Simulation summary

| compound | symmetry | system | functional | remark | Seebeck coefficient α for a doping density of 1e+18/cm³ at 900 K [uV/K] | Seebeck coefficient α for a doping density of 1e+19/cm³ at 900 K [uV/K] | Seebeck coefficient α for a doping density of 1e+20/cm³ at 900 K [uV/K] | Seebeck coefficient α for a doping density of 1e+21/cm³ at 900 K [uV/K] |
|---|---|---|---|---|---|---|---|---|
| O8Pt3Sr2 | #12 | n-type carriers | r2SCAN + SOC | The undoped crystal's own electrons and holes change the coefficient by 10 μV/K or more up to 10¹⁸ per cm³ at 900 K, and the second set's often at heavier doping and lower temperature too. Those values hang on the gap, and on giving electrons and holes the same relaxation time. r2SCAN usually makes a gap too narrow. HSE06 gives these bands a gap of 2.90 eV | -757 | -570 | -372 | -174 |